Computed values

CsRbCa<sub>2</sub>P<sub>2</sub> (space group P4mm) by HSE06 => volume of the conventional unit cell 204.5 Å³, number of formula units Z 1, volume per atom 34.09 Å³
Li<sub>2</sub>In (space group Cmcm) by vdW-DF3-opt1 => unit cell volume 216.5 Å³, number of atoms in the cell 12
NbRuNiAl (space group F-43m) by HISS => unit cell volume 220.3 Å³, number of formula units Z 4, volume per atom 13.77 Å³
inverse spinel Li<sub>2</sub>CoCl<sub>4</sub> by r2SCAN+rVV10 => cell volume (Z = 4) 534.0 Å³